DFT results

orthorhombic Ta5Ru6Ga [Immm] by r2SCAN meta-GGA => NN Ru–Ga separation 2.63 Å, NN Ta–Ru separation 2.64 Å
monoclinic La4PtSn [P21/m] by r2SCAN meta-GGA => NN La–Pt separation 2.91 Å, NN La–Sn separation 3.31 Å
tetragonal Ba2Ir3PtSb4 [P-4m2] by r2SCAN meta-GGA => NN Ir–Sb separation 2.67 Å, NN Pt–Sb separation 2.71 Å, NN Ba–Sb separation 3.52 Å
rhombohedral ZrCuAl2 [R-3m] by r2SCAN meta-GGA => NN Cu–Al separation 2.50 Å, NN Zr–Al separation 2.98 Å, NN Zr–Cu separation 3.05 Å
monoclinic La4SI5 [C2/m] by r²SCAN+rVV10 => NN La–S separation 2.78 Å, NN La–I separation 3.22 Å
monoclinic ordered La3AsSe0.5S1.5 [C2/m] by r²SCAN+rVV10 => NN La–S separation 2.95 Å, NN La–As separation 3.00 Å, NN La–Se separation 3.06 Å
trigonal FrGa(SO4)2 [P-3] by r2SCAN meta-GGA => NN S–O separation 1.45 Å, NN Ga–O separation 1.96 Å, NN Fr–O separation 3.15 Å
tetragonal Yb2Ru3Ga10 [P4/mbm] by r2SCAN meta-GGA => NN Ru–Ga separation 2.61 Å, shortest Ga–Ga bond length 2.64 Å, NN Yb–Ga separation 2.93 Å
cubic EuPdSi [P213] by r2SCAN meta-GGA => NN Pd–Si separation 2.33 Å, NN Eu–Pd separation 3.22 Å
ScMg6Ag [P-6m2] by r2SCAN meta-GGA => NN Mg–Ag separation 3.09 Å, NN Sc–Mg separation 3.09 Å
monoclinic Ba8AgN2 [C2/m] by r²SCAN+rVV10 => NN Ba–N separation 2.47 Å, NN Ba–Ag separation 3.29 Å
cubic Ca4Rh [Pm-3m] by r2SCAN meta-GGA => NN Ca–Rh separation 2.79 Å, shortest Ca–Ca bond length 3.95 Å